GaO6PtTa (space group P42nm, No. 102)
functional: DFT-r2SCAN
stiffness coefficient c11: 297 GPa
stiffness coefficient c12: 227 GPa
stiffness coefficient c13: 173 GPa
stiffness coefficient c33: 466 GPa
stiffness coefficient c44: 106 GPa
stiffness coefficient c66: 213 GPa

half-Heusler HfPtSn
functional: DFT-r2SCAN
stiffness coefficient c11: 235 GPa
stiffness coefficient c12: 113 GPa
stiffness coefficient c44: 82.9 GPa

Mo5SbV6 (space group Immm, No. 71)
functional: DFT-r2SCAN
stiffness coefficient c11: 321 GPa
stiffness coefficient c12: 153 GPa
stiffness coefficient c13: 185 GPa
stiffness coefficient c22: 361 GPa
stiffness coefficient c23: 152 GPa
stiffness coefficient c33: 332 GPa

CsAu(SeO4)2 (space group C2/m)
functional: DFT-r2SCAN
stiffness coefficient c11: 25.9 GPa
stiffness coefficient c12: 16.7 GPa
stiffness coefficient c13: 9.2 GPa
stiffness coefficient c22: 124 GPa
stiffness coefficient c23: 12.9 GPa
stiffness coefficient c33: 31.4 GPa

C20H28N2O4 (space group P-1, No. 2)
functional: r2SCAN+rVV10
stiffness coefficient c45: -4.8 GPa
stiffness coefficient c46: 6.9 GPa
stiffness coefficient c56: -3.5 GPa

C6NbTi5 (space group C2/m, No. 12)
functional: DFT-r2SCAN
stiffness coefficient c11: 543 GPa
stiffness coefficient c12: 136 GPa
stiffness coefficient c13: 138 GPa
stiffness coefficient c22: 543 GPa
stiffness coefficient c23: 139 GPa
stiffness coefficient c33: 540 GPa

GdOSbZn (space group P4/nmm, No. 129)
functional: DFT-r2SCAN
stiffness coefficient c11: 165 GPa
stiffness coefficient c12: 31.6 GPa
stiffness coefficient c13: 40.9 GPa
stiffness coefficient c33: 102 GPa
stiffness coefficient c44: 17.5 GPa
stiffness coefficient c66: 32.8 GPa

C3H14FInN2O6P2 (space group P-1, No. 2)
functional: r2SCAN+rVV10
stiffness coefficient c24: 0.0 GPa
stiffness coefficient c25: -3.6 GPa
stiffness coefficient c26: -0.8 GPa
stiffness coefficient c34: -0.5 GPa
stiffness coefficient c35: 0.6 GPa
stiffness coefficient c36: -4.0 GPa